Calculated properties

According to r2SCAN+rVV10, Ba2UTiS6 (C2/m, no. 12) has a main component Vzz of the EFG tensor at Ba of -3.76 ×10²¹ V/m², a Ba quadrupolar asymmetry parameter ηQ of 0.65, a magnitude of the Ba quadrupole coupling constant of 21.5 MHz, a position of the highest-frequency peak in the barium NQR spectrum of 11.5 MHz, a main component Vzz of the EFG tensor at Ti of 3.19 ×10²¹ V/m² and a Ti quadrupolar asymmetry parameter ηQ of 0.36.
According to r2SCAN+rVV10, ordered Mg0.5Cd0.5Te (R3m, no. 160) has a main component Vzz of the EFG tensor at Mg of 0.068 ×10²¹ V/m², a Mg quadrupolar asymmetry parameter ηQ of 0.00, a magnitude of the Mg quadrupole coupling constant of 0.327 MHz, a position of the highest-frequency peak in the magnesium NQR spectrum of 0.098 MHz, a main component Vzz of the EFG tensor at Cd of -0.105 ×10²¹ V/m² and a Cd quadrupolar asymmetry parameter ηQ of 0.00.